Calculated properties

CuPtPd₄Au₂ (I4/mmm) was studied in r2SCAN, where its volume of the conventional unit cell (Z = 2) equals 243.2 Å³.